1. pyrite-type MgSe2 (space group Pa-3), hole transport: r2SCAN with spin–orbit coupling S at carrier concentration 1e+18 cm⁻³ and T = 300 K 636 μV/K, S at carrier concentration 1e+19 cm⁻³ and T = 300 K 438 μV/K, S at carrier concentration 1e+20 cm⁻³ and T = 300 K 243 μV/K, S at carrier concentration 1e+21 cm⁻³ and T = 300 K 74 μV/K
2. In4Bi3 (space group R-3): r2SCAN+rVV10 lightness (L*) 89, CIELAB a* (+ red, − green) -1, CIELAB b* 1, C* value in CIELAB color space 1